Calculated properties

* Rb5Nb4VO15 in No. 75: r2SCAN+rVV10 unit cell volume (Z = 1) 383.2 Å³
* ordered CdTe0.5Se0.5 in No. 115: PBEsol unit cell volume 124.8 Å³, number of atoms in the cell 4